Computed values

compound & symmetry & method & ratio of the lowest phonon gap's upper edge to its lower by r2SCAN with dispersion forces (1 if there is no gap) & zero-point energy by r2SCAN [meV per atom] & vibrational entropy at 298 K by r2SCAN [J/(mol K)] \\
\hline
monoclinic BiSb3Se6 & P2_1/m, No. 11 & r²SCAN+rVV10, harmonic & 1 & 21.0 & 440 \\